MgFe₂P₂O₈ (P1), neutral iron vacancy, Wyckoff 1a, (x, y, z) = (0.65, 0.8, 0.75), Fe-rich chemical potentials by r2SCAN+U → change in net magnetic moment 4 μB
Ca2B2O5 (P21/c), neutral Ca vacancy, site 4e at 0.21 0.05 0.29, Ca-rich by r²SCAN → change in net magnetic moment 0.0 μB
orthorhombic GeS2 (Fdd2), neutral Ge vacancy, site 16b at 0.12 0.11 0.27, Ge-rich by r2SCAN+rVV10 → change in net magnetic moment 0.0 μB
VFeLaCaO₆ (Pc), neutral lanthanum vacancy, in the lanthanum-rich limit by r2SCAN+U → change in net magnetic moment 1 μB